TeO2 in P212121 was studied in r2SCAN+D4, where its unit-cell volume equals 184.3 Å³ and its number of formula units Z equals 4. ZnBe2Se3 in Cc was studied in DFT (r2SCAN), where its unit-cell volume (Z = 4) equals 454.2 Å³. Within r2SCAN+U, VNaH3BP2O10 in C2/c is found to have a unit-cell volume of 703.4 Å³ and a number of formula units Z of 4. Cd4GeS5 in I4/mmm was studied in r2SCAN+SOC, where its unit-cell volume equals 403.1 Å³ and its number of formula units Z equals 2. Ni5Co4Fe2Mn in Pmmm was studied in DFT (PBEsol), where its unit-cell volume (12 atoms) equals 126.7 Å³ and its volume per atom equals 10.56 Å³. Within MACE-MPA-0 (machine-learned potential), AlB2-type MoB2 is found to have a unit-cell volume of 26.36 Å³, a number of atoms in the cell of 3 and a volume per atom of 8.787 Å³. Within RPBE, NiSi2 in Fm-3m is found to have a unit-cell volume of 164.3 Å³ and a number of atoms in the cell of 12. H4NBr phase III was studied in r2SCAN+D3(BJ), where its unit-cell volume equals 128.4 Å³ and its number of formula units Z equals 2.